Formula	Symmetry	Method	Result
delta-WN	P-6m2, no. 187	r2SCAN meta-GGA	unit cell volume (Z = 1) 20.36 Å³; volume per atom 10.18 Å³
Cd3Hg2Te5	R3m	Stillinger-Weber (force field)	volume of the unit cell (hexagonal axes) 1016 Å³; number of formula units Z 3
barium cobalt platinum oxide BaCoPtO4	R3, no. 146	r²SCAN+U	unit cell volume (hexagonal axes) 2729 Å³; number of atoms in the cell 189
tungsten ruthenium germanide WRuGe2	Fm-3m, no. 225	PET-MAD-S 1.6 (machine-learned potential)	unit cell volume (16 atoms) 229.5 Å³
Cs3Ag3As2	R-3m	DFT (PBEsol)	volume of the unit cell (hexagonal axes, Z = 3) 762.4 Å³
Au6InBi5 intermetallic	R32, no. 155	r²SCAN+SOC	unit cell volume (hexagonal axes) 908.2 Å³; number of atoms in the cell 36
Ti3RhPt2 intermetallic	P4/mmm, no. 123	r2SCAN meta-GGA	unit-cell volume (Z = 1) 90.61 Å³; volume per atom 15.10 Å³
Ta3In	Pm-3n	LAK	volume of the unit cell 156.4 Å³; number of formula units Z 2
titanium hafnium carbide Ti3HfC3	Cmcm, no. 63	r2SCAN meta-GGA	cell volume V (Z = 4) 339.2 Å³
rock salt PbTe	Fm-3m, no. 225	DFT (PBE)	unit-cell volume (8 atoms) 281.5 Å³
ZnGeN2	P2_1/c, no. 14	DFT (PBEsol)	volume of the conventional unit cell (Z = 4) 191.9 Å³
tetragonal KNbO3	-	HSE06 hybrid DFT	unit cell volume 64.84 Å³; number of formula units Z 1